Task: estimate the r2SCAN+rVV10 with HSE06 band edges result for Br(Te) in Nb₂SiTe₄ (P2₁/c, No. 14) (4e site at (0.12, 0.73, 0.88), most favorable growth conditions for the defect).
Answer: ΔEf(q = +1) with the Fermi energy at the VBM 0.97 eV and ΔEf(q = 0) with the Fermi energy at the VBM 1.21 eV

Q: What does r2SCAN+rVV10 give for the barium bismuth antimonide Ba₃Bi₂Sb₄ (C2/m, No. 12)?
A: The Bader partial charge averaged over Ba sites is 1.30 e, the Bader partial charge averaged over Bi sites is -0.54 e and the Bader partial charge averaged over Sb sites is -0.71 e.

Task: estimate the r2SCAN + spin-orbit coupling result for hole carriers in SnICl (Pnma, No. 62).
Answer: S at carrier concentration 1e+18 cm⁻³ and T = 600 K 747 μV K⁻¹, S at carrier concentration 1e+19 cm⁻³ and T = 600 K 549 μV K⁻¹, S at carrier concentration 1e+20 cm⁻³ and T = 600 K 350 μV K⁻¹ and S at carrier concentration 1e+21 cm⁻³ and T = 600 K 155 μV K⁻¹

Task: estimate the r2SCAN+rVV10 with HSE06 band edges result for a ScSe(100)/cubic GeTe(100) Schottky contact (remark: this method failed a lab check: a barrier's change between two metals on one substrate).
Answer: Ec − EF at the interface -0.01 eV and EF − Ev at the interface 0.29 eV

Q: What does r2SCAN meta-GGA give for ruthenium-99 Mössbauer spectra of intermetallic ScHfRuZn (P4mm, No. 99)?
A: The ruthenium isomer shift referenced to metallic ruthenium is -0.01 mm/s, the Mössbauer quadrupole coupling of ruthenium is 0.15 mm/s, the Vzz(Ru) is 1.98 ×10²¹ V/m² and the quadrupole asymmetry parameter for ruthenium is 0.00.

Q: What does r2SCAN meta-GGA give for the zirconium hafnium aluminum nitride Zr₄HfAlN₆ (C2/m, No. 12) ((001) biaxial strain, ε = -1%)?
A: The lattice parameter a is 12.24 Å, the length of lattice vector b is 3.227 Å, the c is 8.085 Å, the crystallographic density Dx is 7.141 g/cm3, the mean nearest-neighbor separation is 2.041 Å and the shortest Zr–neighbor distance in the first coordination shell is 2.034 Å.

Task: estimate the r2SCAN meta-GGA result for Sr2Ga5Ge (Cmcm).
Answer: occupation n_4p per Ge atom 3.3 and band center ε_4p − EF of occupied Ge states -2.55 eV

Task: estimate the r2SCAN meta-GGA result for SrPt5Ga2 (Immm).
Answer: average interband ε₂ between 800 and 2500 nm 28

Task: estimate the LDA+U result for VAg₃S₂Te₂ (Cmm2, No. 35).
Answer: calculated direct gap Eg,dir 0.921 eV

Task: estimate the r2SCAN+rVV10 result for a LaCuO₃(01-12)/WO₃(001) junction.
Answer: minimum distance across the interface d_min 2.58 Å and interface dipole (ID) -2.91 eV

Task: estimate the r2SCAN meta-GGA result for YCO (C2/m).
Answer: cell volume per atom 14.2 Å³/atom

Task: estimate the r2SCAN meta-GGA result for Ba4Au3Ga (Pmm2).
Answer: interband imaginary permittivity ε″ at 0.5 eV 58, interband imaginary permittivity ε″ at 0.75 eV 35, interband imaginary permittivity ε″ at 1 eV 23, interband imaginary permittivity ε″ at 1.25 eV 16, interband imaginary permittivity ε″ at 1.5 eV 15 and interband imaginary permittivity ε″ at 2 eV 8.4

Task: estimate the DFT (PBEsol) result for the calcium gallium oxide Ca₃Ga₂O₆ (I4/mmm, No. 139) (-2% uniaxial deformation along [100]).
Answer: threshold energy for strong absorption (10 per micrometer) 4.413 eV, reflectivity at 589 nm 13.30 %, RI at 589 nm 2.148, absorption index k at 589 nm 0.000, RI at 193 nm 2.627 and absorption index k at 193 nm 0.827

Task: estimate the rVV10 result for intermetallic TaMnPt₆ (P4/mmm, No. 123).
Answer: density of states within about 0.2 eV of the Fermi energy 0.532 states/eV per atom, DOS spin polarization near EF 17.18 %, Voigt–Reuss–Hill shear modulus 94.44 GPa, E_Hill 248.2 GPa, single-crystal elastic constant C11 360.1 GPa and single-crystal elastic constant C12 122.6 GPa

Q: What does r2SCAN meta-GGA give for the manganese titanium nitride MnTiN₂ (I4₁/amd, No. 141)?
A: The incompressibility is 219 GPa.

Task: estimate the r2SCAN+rVV10 result for the yttrium scandium indium selenide YSc₂In₃Se₆ (C2/m, No. 12).
Answer: formation energy from the elements -1.40 eV per atom

Q: What does PET-OMAD-S (machine-learned potential) give for the lanthanum calcium tin oxide La₂CaSnO₆ (R-3, No. 148) (remark: without LO-TO splitting)?
A: The highest Γ-point phonon frequency is 592 cm-1.

Q: What does r2SCAN meta-GGA give for the vanadium tungsten silicide V₂WSi₂ (P4/mbm, No. 127)?
A: The elastic stiffness C11 is 409 GPa, the elastic stiffness C12 is 187 GPa, the elastic stiffness C13 is 138 GPa, the elastic stiffness C33 is 305 GPa, the elastic stiffness C44 is 141 GPa and the elastic stiffness C66 is 135 GPa.

Q: What does HSE06 hybrid DFT give for hole carriers in huntite-type erbium aluminum borate (remark: The holes are so heavy that they may hop rather than move in bands, which the calculation assumes)?
A: The S at carrier concentration 1e+18 cm⁻³ and T = 900 K is 970 μV K⁻¹, the S at carrier concentration 1e+19 cm⁻³ and T = 900 K is 772 μV K⁻¹, the S at carrier concentration 1e+20 cm⁻³ and T = 900 K is 574 μV K⁻¹ and the S at carrier concentration 1e+21 cm⁻³ and T = 900 K is 375 μV K⁻¹.

Task: estimate the WC result for AuLi (P213).
Answer: density of states within about 0.2 eV of the Fermi energy 0.235 states/eV per atom

Q: What does LAK give for ZnHg₃S₂Se₂ (P3m1, No. 156) (-0.5% uniaxial deformation along [1-100]) (remark: doubtful: so small a gap may close between the k-points)?
A: The calculated band-gap energy is 0.06 eV.

Q: What does r2SCAN+rVV10 with HSE06 band edges give for interstitial H in Na3SmBr6 (R-3)?
A: The zero-phonon line energy E_ZPL for capture of a hole by the defect with charge -1 is 2.90 eV, the lattice relaxation energy for hole capture by the -1 charge state is 1.38 eV, the average phonon energy ⟨ħω⟩ for hole trapping at a defect of charge -1 is 45 meV, the classical barrier for nonradiative hole capture in charge state -1 is 0.42 eV, the photoluminescence peak energy for radiative recombination of a valence-band hole with the defect in charge state -1 is 1.52 eV and the emission bandwidth at 300 K for hole capture by a center of charge -1 is 0.70 eV.

Task: estimate the r2SCAN+rVV10 result for glassy BC:H (65 at.% B, 25 at.% C and 10 at.% H, density 1.639 g/cm³) (remark: a learned potential made the glass).
Answer: tensile modulus 152.597 GPa, mean coordination number ⟨r⟩ 4.678, average nearest-neighbor bond length 1.714 Å, formation energy E_f 0.323 eV per atom and hydrostatic stress (compression positive) -4.503 GPa

Q: What does r2SCAN with HSE06 band edges give for a CaPd/HfO₂ gate stack (remark: a learned potential made the glass; doubtful)?
A: The EF − Ev at the interface is 4.544 eV.